Computed values

At the r2SCAN with HSE06 band edges level, MgNi on amorphous Al2O3 (remark: a learned potential made the glass; doubtful) shows a hole barrier of 4.974 eV.
At the r2SCAN with HSE06 band edges level, largely disordered MgSc on HfO2, interfacial oxygen 4.5 nm⁻² (remark: a learned potential made the glass; doubtful) shows a hole barrier of 4.671 eV.
At the r2SCAN with HSE06 band edges level, NiRu on amorphous Al2O3 (remark: a learned potential made the glass; doubtful) shows a hole barrier of 3.905 eV.
At the r2SCAN with HSE06 band edges level, Ga on ZrO2 (remark: a learned potential made the glass; doubtful) shows a hole barrier of 3.938 eV.